DFT results

Task: estimate the BSE on r2SCAN result for orthorhombic (NO2)TaF6 in Cmmm.
Answer: fluorine K-edge XANES linear dichroic signal 1.33 Mb and redshift of the first fluorine K-edge peak from the conduction band onset by the Bethe-Salpeter equation 1.8 eV